Within SevenNet-l3i5 (machine-learned potential), ordered Cd0.5Zn0.5O [P3m1] is found to have a unit-cell volume of 175.9 Å³, a number of atoms in the cell of 12 and a volume per atom of 14.66 Å³.

As2Cd2O7 [C2/c] was studied in GGA-PBEsol, where its unit cell volume equals 603.0 Å³, its number of formula units Z equals 4 and its volume per atom equals 13.70 Å³.